DFT results

NaNiF5 (space group P212121) (wavelength: 193) was studied in hybrid DFT (HSE06), where its refractive index at 193 nm on HSE06's bands equals 1.91 and its birefringence at 193 nm on HSE06's bands equals 0.339.